{"compound": "VS", "space_group": "P6_3/mmc", "method": "r²SCAN", "specific heat (300 K) [kJ/(kg K)]": 0.539}